Computed values

- BaInAl in I4/mmm: r²SCAN+SOC unit cell volume (Z = 4) 382.6 Å³
- Ti2Cu in I4/mmm: MACE-MPA-0 (machine-learned potential) unit cell volume (6 atoms) 92.07 Å³
- ZrZnPN in P3m1: HSE06+D3 unit cell volume 60.44 Å³, number of formula units Z 1, volume per atom 15.11 Å³
- titanium orthosilicate in Pmmm: revTPSS unit cell volume 112.0 Å³, number of atoms in the cell 12
- EuSiF6 in R-3: r2SCAN meta-GGA unit cell volume (hexagonal axes, 24 atoms) 326.9 Å³
- TiTa2Si2Ge4 in C2: PET-MAD-S 1.6 (machine-learned potential) unit cell volume 274.5 Å³, number of atoms in the cell 18
- Ge3Sn4 in R3c: DFT (PBEsol) unit cell volume (hexagonal axes, Z = 6) 1044 Å³, volume per atom 24.86 Å³
- GaAl3P3As in Pmm2: MACE-MPA-0 (machine-learned potential) unit cell volume 170.9 Å³, number of formula units Z 1, volume per atom 21.36 Å³
- YNi2RhPt2 in Cmmm: r2SCAN meta-GGA unit cell volume (12 atoms) 190.6 Å³, volume per atom 15.88 Å³
- PdPt2CoNi in P4mm: PET-OMat-S (machine-learned potential) unit cell volume (Z = 2) 137.7 Å³
- USiO4 in I41/amd: r²SCAN+U unit cell volume 307.0 Å³, number of formula units Z 4, volume per atom 12.79 Å³
- ZrSiSe in I4/mmm: r2SCAN meta-GGA unit cell volume (12 atoms) 241.6 Å³
- TaVO5 in P2/m: DFT (PBEsol) unit cell volume 174.6 Å³, number of formula units Z 2, volume per atom 12.47 Å³
- sodium hydroselenide in Pmn21: r2SCAN meta-GGA unit cell volume 116.8 Å³, number of formula units Z 2, volume per atom 19.46 Å³
- ordered Sn0.25Ge0.5Si0.25O2 in P-4: DFT (PBEsol) unit cell volume (12 atoms) 202.9 Å³
- ordered Ta0.25Nb0.75N in Cm: PET-OMAD-S (machine-learned potential) unit cell volume (16 atoms) 170.8 Å³, volume per atom 10.68 Å³
- anhydrite (CaSO4) in Cmcm: PET-OMAD-S (machine-learned potential) unit cell volume 303.2 Å³, number of formula units Z 4, volume per atom 12.63 Å³
- La2YSb2 in P4/mbm: DFT (PBEsol) unit cell volume 303.0 Å³, number of atoms in the cell 10
- Zn8GaTi7F48 in R-3: r²SCAN0 unit cell volume (hexagonal axes) 2477 Å³, number of formula units Z 3
- cadmium(II) telluride: PW91 unit cell volume (Z = 4) 285.7 Å³, volume per atom 35.71 Å³
- MgCd3Hg2S6 in P3m1: BEEF-vdW unit cell volume (12 atoms) 317.3 Å³
- Sc3AuIn2 in P4/mmm: DFT (PBEsol) unit cell volume 124.7 Å³, number of formula units Z 1
- CSi2N4 in P21/m: MACE-MPA-0 (machine-learned potential) unit cell volume 128.6 Å³, number of formula units Z 2
- Zr3NiO in Cmcm: r2SCAN meta-GGA unit cell volume 320.6 Å³, number of formula units Z 4, volume per atom 16.03 Å³